Calculated properties

## rhombohedral PbSiGe2 [No. 160]
PET-OMat-S (machine-learned potential) results
conventional cell volume (hexagonal axes): 327.8 Å³
number of atoms in the cell: 12

## t-sodium thiophosphate
vdW-DF-cx results
volume of the conventional unit cell: 338.7 Å³
number of formula units Z: 2
volume per atom: 21.17 Å³

## Ag8Hg3Sn4TaSe16 [P1]
r²SCAN+rVV10 results
cell volume (32 atoms): 866.6 Å³
volume per atom: 27.08 Å³

## tetragonal Nb5MoPt2 [No. 115]
r2SCAN results
conventional cell volume (Z = 1): 135.7 Å³

## Co3Ni2AgAl15 [Cm]
PBEsol results
unit cell volume: 596.2 Å³
number of atoms in the cell: 42

## hexagonal barium zirconate [No. 194]
r2SCAN results
volume of the conventional unit cell (Z = 4): 318.0 Å³

## cubic BaCu [No. 221]
PBE+SOC results
volume of the unit cell (Z = 1): 61.60 Å³
volume per atom: 30.80 Å³

## rhombohedral Cd3Zn4Se7 [No. 160]
HSE06 results
conventional cell volume (hexagonal axes): 1075 Å³
number of atoms in the cell: 42

## AgCrHfS4 [P2/m]
PET-OMat-S (machine-learned potential) results
conventional cell volume: 143.7 Å³
number of atoms in the cell: 7
volume per atom: 20.53 Å³

## orthorhombic Ag4Sc4CdIn3Al4 [No. 71]
r2SCAN results
unit cell volume: 617.4 Å³
number of formula units Z: 2
volume per atom: 19.29 Å³

## tetragonal Li3Ti8O16 [No. 115]
CHGNet 0.3.0 (machine-learned potential) results
cell volume (27 atoms): 303.6 Å³

## Sr2MgPb2O7 [P-421m]
SevenNet-0 (machine-learned potential) results
volume of the unit cell: 432.5 Å³
number of formula units Z: 2

## tetragonal In2GaN3 [No. 139]
PET-MAD-S 1.6 (machine-learned potential) results
cell volume (12 atoms): 139.6 Å³

## cubic Zr4Co7Ge6 [No. 229]
r2SCAN results
unit cell volume (34 atoms): 484.2 Å³

## Tl3ZrSnSe4I [P21]
r²SCAN+rVV10 results
unit-cell volume: 1221 Å³
number of atoms in the cell: 40

## monoclinic SnGeSi7C3 [No. 8]
r2SCAN results
volume of the unit cell: 377.1 Å³
number of atoms in the cell: 24